Calculated properties

Calculations on orthorhombic Sc₃InN₄ in Cmmm with PET-OMat-S+D3(BJ) (machine-learned potential) yield a unit cell volume of 185.5 Å³, a number of formula units Z of 2 and a volume per atom of 11.59 Å³.
Calculations on PdPt3 in Pm-3m with DFT (r2SCAN) yield a unit-cell volume (4 atoms) of 60.80 Å³ and a volume per atom of 15.20 Å³.
Calculations on trigonal PbSi₃C₃Sn in P3m1 with SevenNet-l3i5 (machine-learned potential) (remark: doubtful: it relaxed to a cell whose proportions differ from the given one's by over 8%) yield a unit cell volume of 124.3 Å³ and a number of formula units Z of 1.
With DFT (r2SCAN), we obtain for Ga5PAs4 in Imm2 a unit cell volume of 444.4 Å³ and a number of atoms in the cell of 20.
With DFT (r2SCAN), we obtain for Pd4H in Pm-3m a unit cell volume (Z = 1) of 62.45 Å³.
Calculations on L12 Pd3Sn in Pm-3m with DFT (r2SCAN) yield a volume of the conventional unit cell of 64.08 Å³ and a number of atoms in the cell of 4.
Calculations on tetragonal Cu₂Sn in P4/nmm with r²SCAN+rVV10 yield a unit-cell volume of 92.76 Å³ and a number of formula units Z of 2.
Calculations on orthorhombic ZrTiN₂I₂ in Pmm2 with DFT (LDA) yield a volume of the unit cell of 127.5 Å³, a number of formula units Z of 1 and a volume per atom of 21.25 Å³.
Calculations on Hf6Cu7Zn16 in Fm-3m with r²SCAN+rVV10 yield a cell volume (Z = 4) of 1674 Å³.
Calculations on orthorhombic TaPt in Cmcm with EAM (force field) yield a unit cell volume of 136.3 Å³, a number of atoms in the cell of 8 and a volume per atom of 17.03 Å³.
Calculations on monoclinic Ta₂Nb₇ in C2/m with DFT (r2SCAN) yield a conventional cell volume (18 atoms) of 324.7 Å³ and a volume per atom of 18.04 Å³.
Calculations on trigonal Pb₃SnZn₂Te₆ in P3m1 with DFT-PBEsol yield a cell volume V (Z = 1) of 350.2 Å³.
With DFT-PBEsol, we obtain for cubic CaHfPb₂O₆ in F4̄3m (remark: doubtful: two programs disagree under PBEsol) a volume of the conventional unit cell (40 atoms) of 569.4 Å³.
With DFT (r2SCAN), we obtain for hexagonal Ni₂Ga in P6₃/mmc a unit cell volume (6 atoms) of 68.70 Å³.
Calculations on HfGe in P213 with DFT (r2SCAN) yield a unit cell volume of 151.6 Å³, a number of formula units Z of 4 and a volume per atom of 18.95 Å³.
Calculations on Ta3W5 in Im-3m with SCAN yield a unit cell volume (16 atoms) of 259.6 Å³ and a volume per atom of 16.23 Å³.
With DFT-PBEsol, we obtain for trigonal SrMgAu₂Zn₂ in P3̄m1 a cell volume V of 123.4 Å³ and a number of formula units Z of 1.
Calculations on trigonal Hf₂Ta₃VC₆ in P3̄m1 with DFT-PBEsol yield a cell volume V of 131.7 Å³, a number of formula units Z of 1 and a volume per atom of 10.98 Å³.
With DFT (r2SCAN), we obtain for cubic LaPb₃ in Pm3̄m a unit cell volume of 120.7 Å³ and a number of formula units Z of 1.
With B3LYP, we obtain for CsCl-type CsBr in Pm-3m a cell volume V of 88.44 Å³ and a number of formula units Z of 1.
Calculations on Ca2PtO4 in Pbam with MACE-MPA-0 (machine-learned potential) yield a unit cell volume (14 atoms) of 180.1 Å³ and a volume per atom of 12.87 Å³.
With DFT (r2SCAN), we obtain for tetragonal HfMn₂Al₅ in I4/mmm a unit-cell volume (16 atoms) of 242.8 Å³.
Calculations on Rh7Co in Fm-3m with hybrid DFT (HSE06) (remark: not the ground state) yield a unit cell volume of 430.6 Å³ and a number of formula units Z of 4.
Calculations on α-cadmium sulfate in Pmn2₁ with MACE-MPA-0 (machine-learned potential) yield a unit-cell volume of 154.1 Å³ and a number of atoms in the cell of 12.